Simulation summary

With r2SCAN+U, we obtain for CuAu2RuO4 [P2/m] a volume of 12.6 Å³ per atom.

Calculations on HfPt3S8 [P-3m1] (-3% biaxial strain parallel to (0001)) with r2SCAN+D3(BJ) yield a volume of 19.2 Å³ per atom.

With r2SCAN, we obtain for Hf2V3Re [P6_3/mmc] a volume of 16.3 Å³ per atom.

Calculations on Na2BaU2S7 [I4/mmm] with r2SCAN+rVV10 yield a volume of 26.1 Å³ per atom.

Calculations on CsLiMoBr6 [C2] with r2SCAN+U+rVV10 yield a volume of 35.7 Å³ per atom.

With PBEsol, we obtain for AgBiS [P1] (at 8 GPa) a volume of 20.0 Å³ per atom.

With r2SCAN, we obtain for Sr2Rh5As4 [Fmmm] a volume of 19.1 Å³ per atom.

With r2SCAN, we obtain for trinickel silicide (Ni3Si) [Fm-3m] a volume of 10.5 Å³ per atom.

With HSE06, we obtain for Hf2SnSb3 [P-4m2] a volume of 23.6 Å³ per atom.

With r2SCAN+U, we obtain for Cs2Ce3Br8 [P-1] a volume of 41.4 Å³ per atom.

With r2SCAN+U, we obtain for CuPt2VO7 [P-1] a volume of 10.7 Å³ per atom.

Calculations on ScAl7N8 [Cm] with r2SCAN yield a volume of 10.9 Å³ per atom.